Computed values

1. Cu₂In₂TeS₃ (C2): r2SCAN electron Frohlich coupling 0.131, electron polaron binding 4.1 meV, electron polaron mass 0.076 m_e, hole Frohlich coupling 0.398, hole polaron binding 13 meV, mean longitudinal polar phonon 31 meV
2. orthorhombic BaMgF₄ (010)/cubic Ca₃BiN (110) junction: r2SCAN+rVV10 work of separation 0.875 J/m², shortest distance across 2.28 Å, interface dipole 1.03 eV